- CaAuLi [Cm]: OFR2 (remark: doubtful: the cell isn't fully relaxed) cell volume V (12 atoms) 257.5 Å³
- MoTaCN [P4/mmm]: MACE-MPA-0 (machine-learned potential) cell volume V 42.12 Å³, number of formula units Z 1, volume per atom 10.53 Å³
- CPb$_3$ [P3m1]: PET-MAD-S 1.6 (machine-learned potential) cell volume V (Z = 3) 324.8 Å³, volume per atom 27.07 Å³
- Na$_3$MnCr$_2$O$_6$ [C2/m]: r2SCAN+U cell volume V 247.4 Å³, number of formula units Z 2
- TaW$_2$MoCo$_2$ [Fmm2]: HSE06 cell volume V 338.9 Å³, number of atoms in the cell 24
- scheelite hafnium germanate: r2SCAN cell volume V 247.7 Å³, number of formula units Z 4, volume per atom 10.32 Å³
- HfTi$_5$N$_6$ [P4/mmm]: vdW-DF3-opt1 cell volume V (12 atoms) 117.7 Å³
- Y$_2$ScGaO$_6$ [R3]: PBEsol cell volume V (hexagonal axes, Z = 3) 372.4 Å³
- La$_4$ScTe$_5$ [R-3m]: r2SCAN+rVV10 cell volume V (hexagonal axes, 30 atoms) 956.4 Å³, volume per atom 31.88 Å³
- Li$_2$CdSnSeSTe$_2$ [Cm]: PBEsol cell volume V 440.4 Å³, number of atoms in the cell 16
- Mn$_2$Rh$_2$S$_5$ [Cmcm]: r2SCAN+rVV10 cell volume V 593.3 Å³, number of formula units Z 4, volume per atom 16.48 Å³
- rock salt rubidium hydride [Fm-3m]: PET-OMAD-S (machine-learned potential) cell volume V (Z = 4) 208.9 Å³, volume per atom 26.11 Å³
- ordered MgS$_{0.4}$Te$_{0.6}$ [I-4m2]: PBEsol cell volume V (20 atoms) 568.5 Å³
- Hf$_4$AuGeN$_2$ [P-6m2]: r2SCAN cell volume V 124.0 Å³, number of formula units Z 1
- ZrNiRh$_2$ [Pmmm]: r2SCAN cell volume V 57.95 Å³, number of atoms in the cell 4, volume per atom 14.49 Å³
- IrBrF$_5$ [P-1]: r2SCAN cell volume V (Z = 2) 245.7 Å³
- wolframite-type nickel molybdate: MACE-MPA-0+D3(BJ) (machine-learned potential) (remark: not the ground state) cell volume V (Z = 2) 130.8 Å³
- ordered Sc$_{0.5}$Ga$_{0.25}$Al$_{0.25}$N [P4/mmm]: vdW-DF-cx cell volume V (8 atoms) 82.81 Å³
- LuNi$_4$P$_2$ [P4$_2$/mnm]: MACE-MPA-0 (machine-learned potential) cell volume V 177.3 Å³, number of atoms in the cell 14, volume per atom 12.66 Å³
- scandium(III) oxide [P-42$_1$c]: MACE-MPA-0 (machine-learned potential) cell volume V (20 atoms) 294.1 Å³
- Ti3W3Al2C4 [P3m1]: PBE cell volume V (Z = 1) 150.1 Å³
- yttrium zirconate pyrochlore: PBE cell volume V (Z = 8) 1174 Å³
- Al$_2$NP [R3m]: PBE+D3 cell volume V (hexagonal axes, Z = 3) 182.5 Å³
- PbZn$_{26}$OS$_{26}$ [P1]: r2SCAN cell volume V (Z = 1) 1059 Å³
- AgAlO2 [Pna21]: WC cell volume V (Z = 4) 202.3 Å³
- ordered In$_{0.25}$Al$_{0.75}$Sb [Pmm2]: r2SCAN cell volume V 246.1 Å³, number of atoms in the cell 8
- AuIn$_3$As$_2$Se$_2$ [P-4m2]: r2SCAN cell volume V 224.9 Å³, number of formula units Z 1
- ScPdP [P-62m]: PBEsol cell volume V 138.4 Å³, number of formula units Z 3
- SrMg$_2$Sb$_2$ [P-3m1]: PET-OMat-S (machine-learned potential) cell volume V (Z = 1) 154.1 Å³
- La2PdSn4 [Amm2]: r2SCAN cell volume V (Z = 2) 384.4 Å³
- FeCoGe2 [P21]: r2SCAN cell volume V (Z = 2) 99.68 Å³
- LaAu2InO4 [P2/c]: r2SCAN cell volume V (Z = 2) 261.0 Å³, volume per atom 16.31 Å³